## FeCuLa<sub>2</sub>O<sub>6</sub> (R-3)
r2SCAN+U results
electron mass (in the ab plane): 1.6 m_e
electron mass (along c): 1.2 m_e

## Tl3Ce2NpSe6 (C2/m)
r2SCAN+rVV10 results
electron mass (at 6° from a): 11 m_e
electron mass (along b): 14 m_e
electron mass (at 6° from the normal to the ab plane): 17 m_e